Computed values

r²SCAN+U predicts that Ba1 Fe1 O8 S2 [C2/m, monoclinic] has a conventional cell volume (Z = 2) of 342.0 Å³ and a volume per atom of 14.25 Å³.

DFT (r2SCAN) gives zinc fluorosilicate [R-3, rhombohedral] a conventional cell volume (hexagonal axes, 24 atoms) of 264.8 Å³ and a volume per atom of 11.04 Å³.

DFT (PBEsol) predicts that Cs1 Li1 O1 [Cmcm, orthorhombic] (remark: doubtful) has a conventional cell volume of 303.5 Å³ and a number of formula units Z of 4.

DFT (r2SCAN) gives Y4Ni4Si7 [Cmcm] a conventional cell volume (60 atoms) of 991.2 Å³ and a volume per atom of 16.52 Å³.

DFT (PBEsol) gives Cd1 Se4 Zn3 [Cm, monoclinic] a conventional cell volume of 380.8 Å³ and a number of formula units Z of 2.

PET-MAD-S 1.6 (machine-learned potential) gives ordered Nb0.5Ta0.5Mo [Fm-3m, cubic] a conventional cell volume (16 atoms) of 268.9 Å³ and a volume per atom of 16.81 Å³.

DFT (r2SCAN) predicts that Al1 Fe14 Ti1 [Cmmm, orthorhombic] has a conventional cell volume (32 atoms) of 384.3 Å³.

r²SCAN+rVV10 gives C1 Dy3 Zn1 [Pm-3m, cubic] a conventional cell volume of 114.0 Å³ and a number of formula units Z of 1.

DFT (PBE) predicts that Hf2 La1 N5 Ta1 [Cmcm, orthorhombic] has a conventional cell volume (Z = 4) of 464.8 Å³.

DFT (r2SCAN) gives Zn4TeS3 [R3m] a conventional cell volume (hexagonal axes) of 520.3 Å³ and a number of atoms in the cell of 24.

r²SCAN+rVV10 gives H1 I1 O1 Pb1 [C2/m, monoclinic] a conventional cell volume (Z = 4) of 343.0 Å³.

EAM (force field) gives Cu3 Ni2 [C2/m, monoclinic] a conventional cell volume of 114.6 Å³ and a number of atoms in the cell of 10.

SCAN+rVV10 gives As1 S1 Sn2 [R-3m, rhombohedral] a conventional cell volume (hexagonal axes) of 284.5 Å³ and a number of atoms in the cell of 12.

r²SCAN+rVV10 predicts that CsAuBr2Cl [I4/mmm] has a conventional cell volume (20 atoms) of 637.8 Å³ and a volume per atom of 31.89 Å³.

DFT (PBEsol) gives ScGe2 [Cmcm] a conventional cell volume of 213.0 Å³, a number of atoms in the cell of 12 and a volume per atom of 17.75 Å³.

CHGNet 0.3.0 (machine-learned potential) predicts that Ag1 Al1 [R-3m, rhombohedral] has a conventional cell volume (hexagonal axes) of 101.6 Å³, a number of atoms in the cell of 6 and a volume per atom of 16.93 Å³.

DFT (r2SCAN) predicts that Bi1 La1 Na2 Se4 [P2/m, monoclinic] has a conventional cell volume of 222.0 Å³, a number of atoms in the cell of 8 and a volume per atom of 27.76 Å³.

DFT (PBE) gives ordered Sc0.5Al0.5N [Pna21, orthorhombic] a conventional cell volume of 197.8 Å³ and a number of atoms in the cell of 16.

DFT (LDA) predicts that Ag2 Cd1 Ge1 S2 Te2 [C2, monoclinic] has a conventional cell volume of 410.6 Å³ and a number of formula units Z of 2.

DFT (r2SCAN) gives Al1 Na1 S6 Si2 [Cc, monoclinic] a conventional cell volume of 940.4 Å³, a number of atoms in the cell of 40 and a volume per atom of 23.51 Å³.

DFT (r2SCAN) gives Cu1 Pt3 Si5 [C2/c, monoclinic] a conventional cell volume (36 atoms) of 564.5 Å³.

r²SCAN+rVV10 gives δ-NiIn [Pm-3m, cubic] a conventional cell volume (Z = 1) of 29.82 Å³ and a volume per atom of 14.91 Å³.

hybrid DFT (HSE06) gives Al4 Cu1 Rh1 [P4/mcc, tetragonal] a conventional cell volume (Z = 2) of 185.4 Å³.

DFT (r2SCAN) gives BeIn2P2S [P-6m2] a conventional cell volume (6 atoms) of 136.5 Å³ and a volume per atom of 22.75 Å³.